DFT results

When MnGaIrO6 in C2/c is calculated with r²SCAN+U, the bulk modulus is 150 GPa. We ran DFT-r2SCAN on GaCuTa4 in I422, tetragonal and found that its bulk modulus is 210 GPa. We ran r²SCAN+rVV10 on Bi6La5Sr in C2/m, monoclinic and found that its bulk modulus is 49 GPa. We ran PET-OMat-S (machine-learned potential) on HfVNi2Ge2 in Pmm2 (1 + 1 superlattice) and found that its bulk modulus is 150 GPa. We ran HSE06+D3 on Tl3AsSe3 in R3m and found that its bulk modulus is 27 GPa. We ran DFT-r2SCAN on ordered Mg0.8Zn0.2 in I4/m, tetragonal and found that its bulk modulus is 43 GPa. We ran DFT-r2SCAN on Cu2CdSiTeS3 in Pmn21 and found that its bulk modulus is 72 GPa. When CoTbSi in P4/nmm, tetragonal is calculated with DFT-r2SCAN, the bulk modulus is 94 GPa. We ran DFT-r2SCAN on Ga2ZnSe2 in R-3m, rhombohedral and found that its bulk modulus is 18 GPa. We ran PET-OMat-S (machine-learned potential) on ordered Cd0.75Hg0.25S0.25Te0.75 in Pm, monoclinic and found that its bulk modulus is 37 GPa. We ran DFT-r2SCAN on CsCe6O12 in P-3m1 and found that its bulk modulus is 130 GPa. When SnCd2As2 in P-3m1, trigonal is calculated with r²SCAN+rVV10, the bulk modulus is 59 GPa. When Ga2La in P6/mmm, hexagonal is calculated with SevenNet-0 (machine-learned potential), the bulk modulus is 66 GPa. When AlCo3Mo2 in P6_3/mmc, hexagonal is calculated with PET-OMat-S (machine-learned potential), the bulk modulus is 219 GPa. We ran r²SCAN+U on KCe(SO4)2·H2O in P2_1/c, monoclinic and found that its bulk modulus is 35 GPa. When IrY2Te in R-3m, rhombohedral is calculated with r²SCAN+rVV10, the bulk modulus is 78 GPa.